r²SCAN predicts that Cd3SSe2 (P3m1) has a volume of the unit cell of 166.3 Å³, a number of atoms in the cell of 6 and a volume per atom of 27.72 Å³. MACE-MPA-0 (a learned potential that was trained on PBE), at its own relaxed structure and not DFT's predicts that Heusler AlHfNi2 has a volume of the unit cell (Z = 4) of 225.3 Å³. SevenNet-0+D3(BJ) (machine-learned potential) gives Ba5P4 (barium phosphide) (Cmce) a volume of the unit cell (Z = 4) of 1143 Å³ and a volume per atom of 31.74 Å³. HSE gives YAl2GaN4 (yttrium aluminum gallium nitride) (Pm) a volume of the unit cell of 99.11 Å³ and a number of formula units Z of 1. HSEsol gives intermetallic PdAu5Ag4 (Cmmm) a volume of the unit cell of 331.6 Å³ and a number of formula units Z of 2. r2SCAN+rVV10 gives Ti3SnO8 (titanium tin oxide) (P2) a volume of the unit cell (12 atoms) of 126.8 Å³ and a volume per atom of 10.57 Å³. r2SCAN+rVV10 predicts that orthorhombic Ca3AsN has a volume of the unit cell (20 atoms) of 421.6 Å³ and a volume per atom of 21.08 Å³. r²SCAN predicts that V6Mn5Ga (Immm) has a volume of the unit cell (Z = 2) of 325.9 Å³.